DFT results

r2SCAN meta-GGA gives orthorhombic KCu(CO$_3$)F [#26] a rms displacement at 298 K (K, a) of 0.109 Å, a rms displacement at 298 K (K, b) of 0.126 Å, a rms displacement at 298 K (K, c) of 0.143 Å, a rms displacement at 298 K (Cu, a) of 0.089 Å, a rms displacement at 298 K (Cu, b) of 0.105 Å and a rms displacement at 298 K (Cu, c) of 0.092 Å.